Simulation summary

Calculations on yttrium silver tin silicide (Y3Ag4Sn2Si2) [Immm, #71] with DFT (r2SCAN) yield a shear modulus μ of 42.7 GPa, a modulus of elasticity in tension of 111 GPa, a Poisson's coefficient ν of 0.30, a calculated density of 7.04 g/cc and a bulk modulus of 90.9 GPa.
Calculations on silver magnesium gallium selenide (AgMg2GaSe4) [Pmn2_1, #31] with r2SCAN+rVV10 yield a shear modulus μ of 17 GPa and a modulus of elasticity in tension of 45 GPa.
With r2SCAN+rVV10, we obtain for C14H24Cl2N4O10 [P-1, #2] a shear modulus μ of 5.9 GPa, a modulus of elasticity in tension of 16.2 GPa, a Poisson's coefficient ν of 0.36, a calculated density of 1.63 g/cc, a bulk modulus of 17.5 GPa and a universal anisotropy factor A_U of 7.0.
Calculations on manganese tungsten silicide (Mn2WSi) [Fm-3m, #225] with DFT (r2SCAN) yield a shear modulus μ of 158 GPa, a modulus of elasticity in tension of 404 GPa, a Poisson's coefficient ν of 0.28, a calculated density of 11.2 g/cc, a bulk modulus of 300 GPa and a universal anisotropy factor A_U of 0.00.
Calculations on cobalt vanadium sulfide (CoV2S4) [C2/m, #12] with DFT (r2SCAN) yield a shear modulus μ of 56 GPa and a modulus of elasticity in tension of 136 GPa.
With DFT (r2SCAN), we obtain for calcium aluminum tantalum oxide (Ca4AlTaO8) [P2_1/c, #14] a shear modulus μ of 70 GPa and a modulus of elasticity in tension of 180 GPa.
Calculations on the Nb-V-Al compound NbVAl6 [P4/mmm, #123] with DFT (r2SCAN) yield a shear modulus μ of 113 GPa, a modulus of elasticity in tension of 264 GPa, a Poisson's coefficient ν of 0.17, a calculated density of 4.20 g/cc, a bulk modulus of 134 GPa and a universal anisotropy factor A_U of 0.22.
With DFT (r2SCAN), we obtain for the Ti-Mo-Re compound Ti4MoRe5 [P4/mmm, #123] a shear modulus μ of 102 GPa and a modulus of elasticity in tension of 270 GPa.